Q: What does r2SCAN with spin–orbit coupling give for SrCrSn$_{2}$F$_{8}$ [Pmmm, no. 47]?
A: The magnetocrystalline anisotropy K is 0.43 MJ/m³ and the magnetic anisotropy energy (MAE) is 0.49 meV per magnetic atom.

Q: What does r2SCAN+rVV10 give for Rb$_{4}$Cd$_{3}$SnCl$_{12}$ [Im-3m, no. 229]?
A: The V$_{zz}$ at the Rb nucleus is 0.77 ×10²¹ V/m², the asymmetry parameter of the electric field gradient at Rb is 0.00, the size of the Rb NMR quadrupolar coupling C$_{Q}$ is 2.50 MHz, the Rb NQR frequency ν$_{NQR}$ (highest line) is 1.25 MHz, the V$_{zz}$ at the Cd nucleus is -3.16 ×10²¹ V/m² and the asymmetry parameter of the electric field gradient at Cd is 0.00.

Q: What does r2SCAN with HSE06 band edges give for hydrogen in an interstitial position in Sc$_{2}$Se$_{3}$ [Fddd, no. 70]?
A: The (+1/-1) charge transition level above the VBM is 1.19 eV and the (+1/-1) charge transition level below the CBM is 0.27 eV.

Task: estimate the r2SCAN+rVV10 result for PbIn2Br2Cl2 [C2/m].
Answer: energy above hull (E$_{hull}$) 68 meV per atom, energy of cohesion 2.98 eV atom⁻¹, calculated density 4.83 g/cm^3 and formation energy with SOC -0.937 eV atom⁻¹

Q: What does DD-r2SCANH give for Na$_{3}$Al$_{2}$V$_{3}$O$_{12}$ [Ia-3d, no. 230]?
A: The calculated bandgap is 6.29 eV.

Q: What does r2SCAN+U give for Y$_{2}$ZnNiO$_{6}$ [R-3, no. 148]?
A: The splitting of the top two valence bands is 0.17 eV.

Task: estimate the r2SCAN+rVV10 result for Hf$_{4}$C$_{3}$N [R-3m, no. 166].
Answer: calculated bandgap 0.00 eV

Task: estimate the r2SCAN+rVV10 result for C$_{9}$H$_{13}$N$_{4}$NdO$_{9}$ [P-1, no. 2].
Answer: electron effective mass 9.30 m_e

Task: estimate the HSE06 with spin–orbit coupling result for hole transport in Ag$_{3}$HfF$_{7}$ [Cm, no. 8] (remark: The holes are so heavy that they may hop rather than move in bands, which the calculation assumes).
Answer: largest ratio of power factor to scattering time at 300 K 8.0 ×10¹⁰ W/(m K² s), largest ratio of power factor to scattering time at 600 K 6.9 ×10¹⁰ W/(m K² s) and largest ratio of power factor to scattering time at 900 K 5.9 ×10¹⁰ W/(m K² s)

Task: estimate the r2SCAN meta-GGA result for La2Ni4AuAs3 [P-4m2].
Answer: ε$_{1}$ at 633 nm 1.6 and imaginary part of the dielectric constant at a wavelength of 633 nm 15

Q: What does DFT (PBEsol) give for GeSn$_{2}$Se$_{2}$Te [Fmm2, no. 42]?
A: The a is 5.930 Å, the unit-cell parameter b is 17.84 Å, the c is 5.942 Å, the calculated density is 6.292 g/cm^3 and the ⟨d$_{NN}$⟩ is 2.850 Å.

Task: estimate the r2SCAN meta-GGA result for Mg4Ni3Pd [R-3m].
Answer: bare intraband plasma frequency ħω_p 6.20 eV, lowest of the three principal unscreened plasma energies 6.15 eV, lowest plasmon energy ħω_pl 14.19 eV, plasmonic quality factor −ε$_{1}$/ε$_{2}$ at 633 nm 0.63, solar absorptance of an opaque sample 33 % and visible light transmittance of a 10 nm film 35 %

Task: estimate the r2SCAN meta-GGA result for Ac2AsH2Cl [P-3m1].
Answer: density-of-states mass of conduction electrons 0.39 m_e, effective conduction band density of states (300 K) 6.2e+18 cm⁻³, CB1–CB2 separation 0.88 eV, hole effective mass 0.61 m_e, density of states effective mass of holes 0.97 m_e and N$_{v}$ at 300 K 2.4e+19 cm⁻³

Task: estimate the r2SCAN meta-GGA result for a (100) slab of GeMoO$_{4}$ [P-1, no. 2].
Answer: surface energy per unit area 1.05 J m⁻²

Task: estimate the r2SCAN with spin–orbit coupling result for hole transport in Y$_{3}$TaO$_{7}$ [Cmcm, no. 63].
Answer: thermopower S with 1e+18 carriers/cm³ at 300 K 583 μV/K, thermopower S with 1e+19 carriers/cm³ at 300 K 386 μV/K, thermopower S with 1e+20 carriers/cm³ at 300 K 197 μV/K and thermopower S with 1e+21 carriers/cm³ at 300 K 74 μV/K

Q: What does r2SCAN+rVV10 give for AuRhTe$_{4}$ [P2/m, no. 10]?
A: The bare intraband plasma frequency ħω_p is 2.12 eV, the lowest of the three principal unscreened plasma energies is 1.33 eV, the lowest plasmon energy ħω_pl is 18.17 eV, the solar absorptance of an opaque sample is 45 %, the visible light transmittance of a 10 nm film is 18 % and the hyperbolic spectral bandwidth Δ(ħω) is 0.00 eV.

Task: estimate the r2SCAN+rVV10 result for LiScGeS$_{3}$ [P2$_{1}$/m, no. 11].
Answer: calculated band gap of the monolayer 1.70 eV and calculated minimum vertical band gap of the free-standing layer 1.84 eV

Q: What does r2SCAN meta-GGA give for Ag$_{2}$ZnSn [P4/mmm, no. 123]?
A: The first-neighbor distance r(Ag–Ag) is 2.94 Å and the nearest-neighbour Zn–Sn distance is 2.94 Å.

Task: estimate the r2SCAN+rVV10 result for ordered Sr$_{1.5}$Ca$_{0.5}$Ni [C2/m, no. 12].
Answer: calculated density 3.39 g/cm^3

Task: estimate the r2SCAN meta-GGA result for La$_{2}$IrCu [P4/mmm, no. 123].
Answer: interband ε$_{2}$ averaged over 800–2500 nm 28

Q: What does r2SCAN meta-GGA give for Mn$_{3}$P$_{4}$ [C2/m, no. 12]?
A: The bulk modulus is 93 GPa.

Task: estimate the r2SCAN+rVV10 shifted to the HSE06 gap result for CsGdZnSe$_{3}$ [Cmcm, no. 63].
Answer: zero-frequency electronic refractive index 2.31, ε$_{∞}$ 5.32, n at 589 nm 2.44, long-wavelength birefringence 0.121, birefringence (λ = 589 nm) 0.158 and Abbe value 12

Task: estimate the PET-MAD-S 1.6+D3(BJ) (machine-learned potential) result for RbAgCdTe2 [I-4m2].
Answer: VRH shear modulus G 9.30 GPa, isotropic Young's modulus in the Voigt–Reuss–Hill (VRH) scheme 24.79 GPa, elastic stiffness c11 49.21 GPa, elastic stiffness c12 11.34 GPa, elastic stiffness c13 15.42 GPa and elastic stiffness c33 40.00 GPa

Q: What does r2SCAN+U give for CaV4O6 [P21/m]?
A: The largest sphere-integrated spin magnetic moment is 1.77 Bohr magnetons and the ΔE (lowest non-altermagnetic order minus lowest altermagnetic order) is -139 meV per magnetic atom.

Q: What does HSE06 with spin–orbit coupling give for mobile electrons in Sn$_{3}$(PO$_{4}$)F$_{3}$ [R3, no. 146]?
A: The thermopower S with 1e+18 carriers/cm³ at 300 K is -681 μV/K, the thermopower S with 1e+19 carriers/cm³ at 300 K is -483 μV/K, the thermopower S with 1e+20 carriers/cm³ at 300 K is -288 μV/K and the thermopower S with 1e+21 carriers/cm³ at 300 K is -116 μV/K.

Q: What does r2SCAN meta-GGA give for RaAuF$_{6}$ [P-1, no. 2]?
A: The spacing between the uppermost valence band and the next one of like spin is 1.23 eV.

Q: What does r2SCAN meta-GGA give for BaSiTeO$_{6}$ [P312, no. 149]?
A: The mean atomic volume is 14.0 Å3/atom.

Task: estimate the r2SCAN+rVV10 with HSE06 band edges result for Sb on Zn's site in Ba2ZnSb2 [Ibam] (in the growth that favours it most) (remark: further charges may be stable).
Answer: defect formation energy with E$_{F}$ halfway between the VBM and CBM 1.41 eV

Q: What does DFT (PBEsol) give for Li$_{2}$MgCdBiSb [Pmm2, no. 25] (shear strain of +3.6% between the [001] and [100] directions) (remark: without LO-TO splitting)?
A: The highest phonon wavenumber at q = 0 (without LO–TO splitting) is 310 1/cm.

Q: What does HSE12+SOC give for a (010) slab of Ca$_{2}$CdSb$_{2}$ [Cmc2$_{1}$, no. 36] (8.6 Å slab)?
A: The surface ionization potential (IP) is 3.46 eV.

Q: What does r2SCAN+rVV10 with HSE06 band edges give for Fm-3m SnTe(110) on Cmcm DyCl3(001) (remark: 4f levels left out)?
A: The valence band step from the substrate to the film is 4.32 eV and the conduction band step from the substrate to the film is -0.207 eV.

Task: estimate the r2SCAN meta-GGA result for double perovskite Ba2MgWO6 [Fm-3m] (remark: without LO-TO splitting).
Answer: highest phonon wavenumber at q = 0 (without LO–TO splitting) 813 1/cm
Experimentally, it has a highest zone-centre phonon of 817 cm⁻¹ (ordered perovskite, nu1 mode of WO6 octahedron, Raman).